Computed values

r2SCAN gives Y₆GeAs₃S₂ (C2/m, no. 12) an E_f of -1.88 eV/atom.

r2SCAN gives BaCr₂SnS₅ (P-1, no. 2) a calculated density of 3.90 g/cm³, an E_compound − E_competing phases of 23 meV per atom and a cohesion energy of 4.25 eV/atom.

PET-OMat-S (machine-learned potential) gives Y4AgAl3 (Pmm2) a mean atomic volume of 24.7 A^3/atom.

HSE06 gives CdHg₂S₃ (Imm2, no. 44) (at the lattice parameters of MgHg₂S₃) a theoretical band gap of 0.99 eV.

LDA gives La₂Co₂Ge (R-3m, no. 166) a D(E) averaged from about 0.2 eV below to about 0.2 eV above EF of 1.131 states/eV per atom.

r2SCAN gives La₂GdB₁₀O₁₉ (C2, no. 5) an E_f of -2.89 eV/atom.

r²SCAN with HSE06 band edges predicts that a Ge vacancy (V_Ge) in SrGeTeO₆ (P312, no. 149) (in the growth regime where the defect forms most readily) has a ΔEf(q = +2) with the Fermi energy at the VBM of 4.88 eV, a ΔEf(q = +1) with the Fermi energy at the VBM of 5.08 eV, a ΔEf(q = 0) with the Fermi energy at the VBM of 6.85 eV, a ΔEf(q = -1) with the Fermi energy at the VBM of 9.62 eV, a ΔEf(q = -2) with the Fermi energy at the VBM of 12.68 eV and a ΔEf(q = -3) with the Fermi energy at the VBM of 16.12 eV.

r2SCAN predicts that ZrTaRu₂ (P4/mmm, no. 123) has a real part ε1 of the complex permittivity for 633 nm light of 12 and an absorptive part ε2 of the complex permittivity for 633 nm light of 19.

r2SCAN predicts that Li₃Al₂ (R-3m, no. 166) has an Al 3p contribution to N(EF) in states per eV per Al atom of 0.36.

r²SCAN + spin-orbit coupling gives electrons in Mg2TeSe (I-42d) a largest ratio of power factor to scattering time at room temperature of 6.4 ×10¹⁰ W/(m K² s), a largest ratio of power factor to scattering time at 600 K of 21 ×10¹⁰ W/(m K² s) and a largest ratio of power factor to scattering time at 900 K of 39 ×10¹⁰ W/(m K² s).

r²SCAN+U gives BiCrSnO₆ (P4₂nm, no. 102) (temp. 300 K) a lattice thermal conductivity along the a axis within a single 100 nm grain of 10 W m-1 K-1, a grain-interior phonon thermal conductivity parallel to b at 100 nm grain size of 10 W m-1 K-1 and an intragrain lattice thermal conductivity along c for a grain size of 100 nm of 8.7 W m-1 K-1.

r2SCAN predicts that ordered LaPt₂Sn₀.₅Ge₁.₅ (P-4m2, no. 115) has an imaginary dielectric function ε2 (interband only) at 0.5 eV of 56, an imaginary dielectric function ε2 (interband only) at 0.75 eV of 37, an imaginary dielectric function ε2 (interband only) at 1 eV of 27, an imaginary dielectric function ε2 (interband only) at 1.25 eV of 21, an imaginary dielectric function ε2 (interband only) at 1.5 eV of 18 and an imaginary dielectric function ε2 (interband only) at 2 eV of 13.

r²SCAN+rVV10 predicts that SiO₂(100) (P4₁2₁2) on a MgNb₂O₆(010) (Pbcn) substrate has a shortest nearest-neighbour distance across the interface of 1.66 Å and an interface dipole (ID) of 1.81 eV.

CCSD(T) embedded in RPA+ predicts that La migration by the interstitial mechanism in InP (zinc-blende, charge +3) has a three-dimensional diffusion barrier of 0.94 eV.

r²SCAN+rVV10 predicts that monolayer BiOCl on Ag(100) has a work per unit area to rigidly separate the interface of 0.420 J/m2, a vertical distance between the monolayer and the surface of 2.783 Å and a contact work function of 4.291 eV.

HSE06 gives neutral Ge on the Al site (Ge_Al) in BaAgAlGe₂ (I-4m2, no. 119) (25-atom cell, μi = μi(pure element)) (remark: doubtful: it includes the strain energy of another functional's geometry) an E_f of 0.63 eV.

r2SCAN gives Co₃GaAl₂ (P4/mmm, no. 123) an rms vibrational amplitude of cobalt along a single axis at T = 0 K of 0.037 Å, an rms vibrational amplitude of gallium along a single axis at T = 0 K of 0.037 Å and an rms vibrational amplitude of aluminum along a single axis at T = 0 K of 0.045 Å.

r2SCAN gives triiron nitride (C222₁, no. 20) a % change in a per 1% change in cell volume of 0.40, a Δb/b (%) per 1% ΔV/V of 0.29 and a per cent change in c-axis length for a unit-cell volume change of 1 per cent of 0.30.

mBEEF predicts that the (10-10) surface plane of Y₂IrGa₃ (P6₃/mmc, no. 194) (slab thickness = 14.1 Å) has a D(E) averaged from about 0.2 eV below to about 0.2 eV above EF of 0.443 states/eV per atom.

r²SCAN+rVV10 gives BiCuS₂(001) (Pnma) on a Sr₂NI(10-14) (R-3m) substrate an ideal work of separation of 0.85 J/m2, a shortest nearest-neighbour distance across the interface of 1.76 Å and an interface dipole (ID) of 1.89 eV.

r²SCAN+rVV10 gives the (01-11) surface plane of lead(IV) sulfide (P-3m1, no. 164) a γ_surf of 0.25 J/m2.

r²SCAN+rVV10 predicts that C₂₂H₂₂N₂O₆ (P-1, no. 2) has a 2p-projected electron count per C site in the occupied bands of 2.7, an occupied C 2p band center relative to the valence band maximum of -4.62 eV, a 1s-projected electron count per H site in the occupied bands of 0.6, an occupied H 1s band center relative to the valence band maximum of -5.41 eV, a 2p-projected electron count per O site in the occupied bands of 4.7 and an occupied O 2p band center relative to the valence band maximum of -3.58 eV.

r2SCAN gives Sr₂Cu₃O₄Cl₂ (I4/mmm, no. 139) (temp. 600 K) a lattice thermal conductivity along the a axis within a single 100 nm grain of 2.6 W m-1 K-1, a grain-interior phonon thermal conductivity parallel to b at 100 nm grain size of 2.6 W m-1 K-1 and an intragrain lattice thermal conductivity along c for a grain size of 100 nm of 0.57 W m-1 K-1.

WC gives Tl₄CuAg₃S₄ (I-42m, no. 121) (remark: doubtful: it includes the strain energy of another functional's geometry) an E_f of -0.18 eV/atom.

PBEsol gives neutral interstitial Mg (Mgᵢ) in MgZr₃ (Pmmn, no. 59) (32-atom cell, Mg-rich growth conditions) an E_f of 3.35 eV.

HSE06 predicts that Bi₃SbO₂S₄ (Cm, no. 8) (3 GPa) has a theoretical band gap of 1.76 eV.

HSE06 gives ordered HgTe₀.₂S₀.₈ (P3m1, no. 156) a theoretical SOC-corrected band gap of 0.00 eV.

r2SCAN gives CuMn₅S₈ (F-43m, no. 216) a shear modulus G of 18.4 GPa, a Young's modulus of 51.2 GPa, a Poisson's ratio of 0.39, a calculated density of 3.92 g/cm³, a bulk modulus under hydrostatic loading of 77.1 GPa and a universal anisotropic index of 6.4.

HSE06 predicts that Na2PbCl6 (P-3m1) has a theoretical lowest direct bandgap of 2.751 eV.

r²SCAN+rVV10 gives 1T'-TaTe2 (C2/m) a ⟨q_Bader⟩(Ta) of 1.22 e and a ⟨q_Bader⟩(Te) of -0.61 e.

r2SCAN gives HfRhZn11 (C2/m) an electric field gradient Vzz at Hf of -8.58 ×10²¹ V/m², an asymmetry parameter η of the Hf EFG tensor of 0.45, a magnitude of the Hf quadrupole coupling constant of 699 MHz, a frequency of the uppermost Hf NQR line of 147 MHz, an electric field gradient Vzz at Rh of 2.03 ×10²¹ V/m² and an asymmetry parameter η of the Rh EFG tensor of 0.70.

PBEsol predicts that MgHg3S2Te2 (Amm2) (remark: without LO-TO splitting) has a maximum zone-center phonon frequency (no LO-TO splitting) of 303 cm^-1.